Calculated properties

When NpHCl5 (C2/c, No. 15) is calculated with r2SCAN+rVV10, the E_form is -1.69 eV/atom.
When VMn11Ga2Al2 (R-3m) is calculated with r2SCAN meta-GGA, the size of the Ga NMR quadrupolar coupling C_Q is 0.962 MHz, the frequency of the uppermost Ga NQR line is 0.481 MHz, the main component V_zz of the EFG tensor at Al is -0.31 ×10²¹ V/m², the EFG asymmetry parameter η at the Al site is 0.00, the size of the Al NMR quadrupolar coupling C_Q is 1.10 MHz and the frequency of the uppermost Al NQR line is 0.329 MHz.